DFT results

We ran DFT (PBEsol) on hexagonal Mn3Sn (space group P6_3/mmc, No. 194) and found that its formation energy is 0.16 eV per atom.